Calculated properties

r²SCAN predicts that Ti2O(PO4)2·2H2O (P-1) has a C24 of 24.9 GPa, a C25 of 1.0 GPa, a C26 of -1.7 GPa, a C34 of 24.6 GPa, a C35 of 17.8 GPa and a C36 of 0.9 GPa.
r2SCAN0 predicts that Hf$_{3}$Ge$_{2}$ (P4/mbm) has a unit cell dimension a of 7.100 Å and a unit-cell parameter c of 3.707 Å. Experiment gives Hf3Ge2 (P4/mbm) a = 7.06, c = 3.72 Å (U3Si2 type).
r2SCAN+rVV10 gives C12H8BrCuN2 (P-1) an occupation n_2p per N atom of 3.2, an occupied N 2p band centre relative to the VBM of -6.06 eV, an occupation n_1s per H atom of 0.6, an occupied H 1s band centre relative to the VBM of -7.37 eV, an occupation n_3d per Cu atom of 9.7 and an occupied Cu 3d band centre relative to the VBM of -1.02 eV.
SevenNet-0 (machine-learned potential) gives Mg$_{2}$CdZnO$_{4}$ (P-4m2) (+0.5% uniaxial strain parallel to [001]) an E$_{strain}$ of 0.050 meV atom⁻¹ and a uniaxial stress (tension positive) of 0.237 GPa.